We ran r2SCAN+rVV10 on a film of In(101) on C(111) (diamond structure) (remark: this method failed its lab check) and found that its separation work is 0.63 J/m^2, its W_adh (upper limit 2 × metal surface energy) is 0.63 J/m^2 and its equilibrium wetting angle θeq is 78 deg. When In on C (graphite) is measured, the work of adhesion is 0.105 J/m² (liquid metal, contact angle).
We ran r²SCAN on AgScHfS4 [Imma] and found that its hole effective mass along the a axis is 0.33 m0, its hole effective mass along the c axis is 0.70 m0 and its hole effective mass along b is 1.8 m0.